DFT results

PBEsol gives a (112̄0)-oriented surface of CoCuSnBi [No. 156] (4.1 Å thick film) (remark: doubtful) a density of states within about 0.2 eV of the Fermi level of 0.582 states/eV per atom.

LAK gives CrIr3 [Pm-3m] a density of states within about 0.2 eV of the Fermi level of 0.633 states/eV per atom, a mean Fermi velocity of 6.068 10⁵ m/s, a spin polarisation near the Fermi level of 43.32 % and a largest spin moment on one atom of 2.636 μB.

AM05 gives Ir₂PtNiAl₂ [No. 99] (fixed Co₂PtNiAl₂ cell) a density of states within about 0.2 eV of the Fermi level of 0.654 states/eV per atom.

HSEsol predicts that TaCuGeSi [No. 129] has a density of states within about 0.2 eV of the Fermi level of 0.182 states/eV per atom.

r2SCAN+D3(BJ) predicts that TaW2S2Se4 [P3m1] (at 2 GPa) has a density of states within about 0.2 eV of the Fermi level of 0.289 states/eV per atom.

PBEsol predicts that Nb₂RuCo₃ [No. 166] (+3% biaxial strain in (0001), no Poisson relaxation) has a density of states within about 0.2 eV of the Fermi level of 1.648 states/eV per atom, an energy relative to the unstrained cell of 40.34 meV/atom and a mean in-plane stress, positive in tension of 15.57 GPa.

TPSS gives Ca2HfNb3Ir4 [C222] a density of states within about 0.2 eV of the Fermi level of 0.395 states/eV per atom.

TPSS predicts that V₃Mo₂Ru [No. 123] has a density of states within about 0.2 eV of the Fermi level of 0.701 states/eV per atom.

r2SCAN gives Sc₅Ta₄S [No. 139] (remark: doubtful) a density of states within about 0.2 eV of the Fermi level of 0.809 states/eV per atom.

PBEsol predicts that a (110)-oriented surface of Hf₃RuPd₂ [No. 123] (6.8 Å thick film) has a density of states within about 0.2 eV of the Fermi level of 0.806 states/eV per atom.

WC gives TaNbMo₂C₃ [No. 160] a density of states within about 0.2 eV of the Fermi level of 0.473 states/eV per atom.

PBEsol gives Pd₆Ge₂S [No. 189] a density of states within about 0.2 eV of the Fermi level of 0.329 states/eV per atom.

vdW-DF3-opt1 gives AuCu₂Li [No. 119] (biaxially strained by +1.6% in the (110) plane) a density of states within about 0.2 eV of the Fermi level of 0.260 states/eV per atom, a mean Fermi velocity of 9.861 10⁵ m/s, an energy relative to the unstrained cell of 3.285 meV/atom and a mean in-plane stress, positive in tension of 3.167 GPa.

OFR2 gives TiCrNiAl [No. 216] a density of states within about 0.2 eV of the Fermi level of 0.802 states/eV per atom, a mean Fermi velocity of 1.086 10⁵ m/s, a spin polarisation near the Fermi level of -46.19 % and a largest spin moment on one atom of 3.502 μB.

LDA gives Zr4BN3 [Pm-3m] (at 6 GPa) a density of states within about 0.2 eV of the Fermi level of 0.316 states/eV per atom.

LDA (VWN) predicts that SrMg₂InAl [No. 107] has a density of states within about 0.2 eV of the Fermi level of 0.559 states/eV per atom.

PBEsol gives Mg₂La₃In [No. 123] (remark: doubtful: the average over energy may be far from the value at the Fermi level itself, and can even change the other way) a density of states within about 0.2 eV of the Fermi level of 1.175 states/eV per atom.

r2SCAN predicts that CaZn2Al2 [I4/mmm] has a density of states within about 0.2 eV of the Fermi level of 0.330 states/eV per atom.

HISS gives Pd₇Cd [No. 225] (-2.4% axial strain in the [110] direction) a density of states within about 0.2 eV of the Fermi level of 0.902 states/eV per atom, an energy relative to the unstrained cell of 0.976 meV/atom and a uniaxial stress, positive in tension of -0.492 GPa.

PBEsol+SOC gives SbAsSe [No. 129] a density of states within about 0.2 eV of the Fermi level of 0.353 states/eV per atom.

HSE06 predicts that trigonal BaSi2 [P-3m1] (-2.4% uniaxial strain along [0001]) has a density of states within about 0.2 eV of the Fermi level of 0.223 states/eV per atom, a mean Fermi velocity of 6.100 10⁵ m/s, an energy relative to the unstrained cell of 3.783 meV/atom and a uniaxial stress, positive in tension of -1.959 GPa.

r2SCAN gives RbNbBr3 [P63/mmc] (remark: doubtful: a missing or small moment may come from starting with too little spin, or none) a density of states within about 0.2 eV of the Fermi level of 0.093 states/eV per atom.

vdW-DF2 gives C15 TaV2 [Fd-3m] a density of states within about 0.2 eV of the Fermi level of 1.490 states/eV per atom.

r2SCAN+rVV10 predicts that Fe₂BC [No. 38] has a density of states within about 0.2 eV of the Fermi level of 0.464 states/eV per atom, a mean Fermi velocity of 3.363 10⁵ m/s, a spin polarisation near the Fermi level of -47.36 % and a largest spin moment on one atom of 2.714 μB.